| compound | space group | system | theory | remark | result |
|---|---|---|---|---|---|
| Zr3TaGa2 | Fmm2 | - | DFT (r2SCAN) | - | elastic constant (C44) 61.7 GPa; elastic constant (C55) 99.1 GPa; elastic constant (C66) 98.8 GPa |
| MgZnSe2 | I-42d | neutral Mg vacancy, Mg-rich | r2SCAN+rVV10 | - | change of net moment 0.0 μB |
| Pd6AgGe | P4/mmm | - | DFT (r2SCAN) | - | absorption of a small sphere in water (400 to 700 nm) 17 μm²/μm³; absorption of a small sphere in water (700 to 1350 nm) 4.7 μm²/μm³ |
| BaRu(BO3)2 | R-3, No. 148 | - | r2SCAN shifted to the HSE06 gap | - | calculated onset above band gap 0.19 eV; onset of direct absorption at 10 per μm 2.10 eV; efficiency of an ideal solar cell 0.5 μm thick by direct absorption 14.6 % |
| Co2NiCuAl4 | Amm2, No. 38 | - | DFT (PBEsol) | - | formation energy -0.52 eV/atom |
| Mn2FeCoC4 | I-4, No. 82 | on the lattice of Mn2FeCoN4 | DFT (PBEsol) | - | calculated band gap 0.00 eV |
| Dy3Zn11 | Immm, No. 71 | - | DFT (r2SCAN) | - | shear modulus 44.0 GPa; Young's modulus 113 GPa; Poisson ratio 0.28; density 8.28 g/cm³; hydrostatic bulk modulus 86.3 GPa; universal anisotropy index 1.1 |
| Li4CuNI2 | Immm | - | PET-MAD-S 1.6 (machine-learned potential) | - | shear modulus (Hill average) 16.28 GPa; Young's modulus (Hill average) 41.77 GPa; Poisson's ratio (Hill average) 0.283; longitudinal speed of sound in a polycrystal 3.793 km/s; transverse speed of sound in a polycrystal 2.088 km/s; elastic Debye temperature 255.4 K |
| Ta4CoNi | Cmme, No. 67 | 1 + 1 superlattice | LAK | - | formation energy -0.15 eV/atom |
| double perovskite Ba2MnWO6 | - | - | AM05 | not the ground state | magnetic moment 0.50 μB/atom |
| LiSr2SiO4F | P21/m, No. 11 | electrons | r2SCAN + spin-orbit coupling | - | Seebeck coefficient at 900 K (doping 1e+18 per cm³) -544 μV/K; Seebeck coefficient at 900 K (doping 1e+19 per cm³) -348 μV/K; Seebeck coefficient at 900 K (doping 1e+20 per cm³) -164 μV/K |
| Sr2CuAu3Ge4 | P-4m2, No. 115 | - | DFT (r2SCAN) | - | states at the Fermi level per eV per atom of its element (Sr 4d) 0.30; states at the Fermi level per eV per atom of its element (Cu 3d) 0.16; states at the Fermi level per eV per atom of its element (Au 5d) 0.11; states at the Fermi level per eV per atom of its element (Ge 4s) 0.057; states at the Fermi level per eV per atom of its element (Ge 4p) 0.46 |
| Sr3Pt2Ge2 | Immm, No. 71 | - | DFT (r2SCAN) | - | unscreened plasma energy of free electrons 2.80 eV; least unscreened plasma energy over polarisations 1.68 eV; lowest plasmon 11.75 eV; plasmonic quality −ε1/ε2 at 633 nm 0.01; sunlight absorbed by an opaque piece 47 % |
| ZrP2 | P6/mmm, No. 191 | on the lattice of ZrGa2 | hybrid DFT (HSE06) | - | density of states within about 0.2 eV of the Fermi level 0.460 states/eV per atom; mean Fermi velocity 8.691 10⁵ m/s |
| Cs5Bi2At | I4/mcm, No. 140 | - | r2SCAN+rVV10 | - | volume 52.6 Å³/atom |
| Y4STe5 | C2/m, No. 12 | on the lattice of Sc4STe5 | hybrid DFT (HSE06) | - | calculated band gap 0.00 eV |
| Ta2W5 | C2/m, No. 12 | +1% biaxial strain in the (001) plane | DFT (r2SCAN) | - | density of states within about 0.2 eV of the Fermi level 0.388 states/eV per atom; energy relative to the unstrained cell 4.730 meV/atom; mean in-plane stress, positive in tension 4.702 GPa |
| Sr6ZnIn3 | P21/m, No. 11 | - | DFT (r2SCAN) | - | nearest neighbours (Sr–Zn) 3.23 Å; nearest neighbours (Sr–In) 3.33 Å; nearest neighbours (In–In) 3.36 Å |
| ErAuSn (10-10) surface | P63mc, No. 186 | 4.0 Å film | DFT (r2SCAN) | - | work function 4.22 eV |
| Ca9CdSiAs10 | P-6, No. 174 | - | r2SCAN+rVV10 | - | formation energy -0.70 eV/atom |
| InAlP2(001) covered by MgCu2 | - | - | DFT (r2SCAN) | - | interface energy 0.39 J/m² |
| glassy O66.67Ti33.33 | - | interstitial Zn atom | hybrid DFT (HSE06) | this method failed its lab check; a learned potential made the glass; the carrier often lies away from the defect | standard deviation over sites of the transition level above valence band (+2/+1) 0.13 eV; standard deviation over sites of the transition level above valence band (+1/0) 0.05 eV |
| MgCdSi2P4 | I-4, No. 82 | - | DFT (r2SCAN) | - | highest polar longitudinal frequency 511 cm-1 |
| Rb2NaInH6 | Fm-3m, No. 225 | - | hybrid DFT (HSE06) | - | calculated least direct gap 2.60 eV; calculated band gap with spin-orbit coupling 2.19 eV |
| KNaNbOF5 | P4/nmm | - | DFT (r2SCAN) | - | energy above hull 9 meV/atom; cohesive energy 4.97 eV/atom; density 2.96 g/cm³ |
| GdMnB4 | Pbam | (110) surface | DFT (r2SCAN) | - | work function 3.56 eV |
| Ba3PbTa2O9 | P-3m1 | - | DFT (r2SCAN) | - | field gradient Vzz (Pb) -11.5 ×10²¹ V/m²; field gradient's asymmetry (Pb) 0.00; field gradient Vzz (Ta) 9.02 ×10²¹ V/m²; field gradient's asymmetry (Ta) 0.00; quadrupole coupling size (Ta) 691 MHz; highest NQR line (Ta) 148 MHz |
| HfZr2Ru3 | P4/mmm, No. 123 | -4.5% uniaxial strain along [001], other dimensions held | DFT (r2SCAN) | - | density of states within about 0.2 eV of the Fermi level 0.272 states/eV per atom; energy relative to the unstrained cell 44.81 meV/atom; uniaxial stress, positive in tension -19.06 GPa |
| SrCaO2 | I41/amd, No. 141 | +3% uniaxial strain along [110] | hybrid DFT (HSE06) | - | calculated smallest direct gap 4.932 eV |
| Y6TeO12 | R-3, No. 148 | - | DFT (r2SCAN) | - | percent change of axes for 1 percent of volume (a) 0.33; percent change of axes for 1 percent of volume (c) 0.34 |
| phenacite-type Zn2GeO4 | - | - | DFT (r2SCAN) | - | hole mass (in the ab plane) 20 m_e; hole mass (along c) 2.3 m_e |
| MgZr5N6 | C2/m, No. 12 | - | DFT (r2SCAN) | - | formation energy -1.84 eV/atom |